DFT results

Crystal & Space group & System & Theory & Remark & Result \\
\hline
orthorhombic LuN4O2Ta2Y & Fmm2, No. 42 & on the lattice of LaLuTa2N4O2 & DFT-r2SCAN & - & mh* (harmonic average over directions) 0.378 m_0; median optical excitation energy 5.017 eV \\
rhombohedral Cl6Cu2Zr & R-3, No. 148 & - & rVV10 & doubtful & mh* (harmonic average over directions) 1.981 m_0 \\
rhombohedral MgS3Se2Zn4 & R3m, No. 160 & - & DFT-r2SCAN & - & mh* (harmonic average over directions) 0.427 m_0 \\
monoclinic K4Pt2SeTe3 & Cm, No. 8 & +1.6% biaxial strain in the (100) plane, other dimensions held & DFT-r2SCAN & - & mh* (harmonic average over directions) 1.443 m_0; strain energy per atom 3.685 meV atom⁻¹; mean biaxial stress (tension positive) 1.175 GPa \\